DFT results

compound & space group & case & theory & result \\
\hline
AgNb(PO4)2 & C2/m & electrons & HSE06+SOC & Seebeck coefficient at 300 K (doping 1e+18 per cm³) -611 μV/K; Seebeck coefficient at 300 K (doping 1e+19 per cm³) -414 μV/K; Seebeck coefficient at 300 K (doping 1e+20 per cm³) -227 μV/K; Seebeck coefficient at 300 K (doping 1e+21 per cm³) -90 μV/K \\
TiIn & P4/mmm & - & optB88-vdW & volume 19.1 Å³ per atom \\
Ba2Y2Ge4O13 & C2/c & - & DFT-r2SCAN & field gradient Vzz (Ba) 11.7 ×10²¹ V/m²; field gradient's asymmetry (Ba) 0.91; quadrupole coupling size (Ba) 66.9 MHz; highest NQR line (Ba) 37.8 MHz; field gradient Vzz (Y) -3.81 ×10²¹ V/m²; field gradient's asymmetry (Y) 0.81 \\
zinc silicate-III & Pnma, #62 & N substituting for O, multiplicity 4, Wyckoff letter c, fractional position 0.06, 0.25, 0.24 & r2SCAN with HSE06 band edges & emission width at 300 K (hole capture at charge -1) 0.66 eV \\